{"compound": "orthorhombic BaRu2Ge2", "space_group": "Fddd", "method": "r2SCAN", "D(EF) [per eV per atom]": 0.27}
{"compound": "ZrTaTe4", "space_group": "P-3m1", "method": "r2SCAN+rVV10", "electric field gradient Vzz at Zr [×10²¹ V/m²]": -4.98, "EFG asymmetry parameter η at the Zr site": 0.00, "absolute value of eQV_zz/h at the zirconium nucleus [MHz]": 21.2, "highest NQR transition frequency for Zr [MHz]": 6.36, "electric field gradient Vzz at Ta [×10²¹ V/m²]": -20.1, "EFG asymmetry parameter η at the Ta site": 0.00}
{"compound": "tetragonal Y3Ni2Ag", "space_group": "P4/mmm", "method": "r2SCAN", "ε1 at 633 nm": -2.3, "Im(ε) at 633 nm": 8.5}
{"compound": "2H-ScCuO2", "system": "[0001]–[11-20] shear strain: +2.25%", "method": "PBEsol", "softest optical mode frequency at q = 0 (negative if unstable) [cm⁻¹]": 49.03}
{"compound": "rhombohedral PtS2", "space_group": "R-3m", "system": "electrons", "method": "HSE06+SOC", "maximum power factor divided by relaxation time at room temperature [×10¹⁰ W/(m K² s)]": 32, "maximum power factor divided by relaxation time at 600 K [×10¹⁰ W/(m K² s)]": 91, "maximum power factor divided by relaxation time at 900 K [×10¹⁰ W/(m K² s)]": 150}
{"compound": "In2AlGaSe6", "space_group": "P1", "method": "PBEsol", "volume per atom [A^3/atom]": 26.5}
{"compound": "orthorhombic NdBO3", "space_group": "Pnma", "method": "r2SCAN", "specific heat capacity at constant volume cV (T = 298 K) [kJ/(kg K)]": 0.406}
{"compound": "orthorhombic Ba2MoO5", "space_group": "Pna21", "method": "r2SCAN", "lattice vibrational free energy at 50 K [meV/atom]": 56, "lattice vibrational free energy at 100 K [meV/atom]": 53, "lattice vibrational free energy at 200 K [meV/atom]": 39, "lattice vibrational free energy at 298 K [meV/atom]": 17, "lattice vibrational free energy at 600 K [meV/atom]": -89, "lattice vibrational free energy at 1000 K [meV/atom]": -286}